Simulation summary

compound & case & theory & remark & hole mobility μ$_{h}$ at room temperature (averaged over directions) [cm² V⁻¹ s⁻¹] & μ$_{h}$,ab (300 K) [cm² V⁻¹ s⁻¹] & hole mobility along the c axis at room temperature [cm² V⁻¹ s⁻¹] \\
\hline
wurtzite SiGe & P = 1.5 GPa & PBEsol on HSE06 bands + spin-orbit coupling & doubtful: the k-mesh, or the interpolation on it, may be too coarse & 5840 & 7534 & 2454 \\